Computed values

Formula  Space group  Method  Electronic specific heat coefficient [mJ/(mol K²)]
Nb2W3C2N3  P3m1  PBEsol+DMFT  5.18
Y4PdAu2Zn  R-3m  PBEsol+DMFT  9.304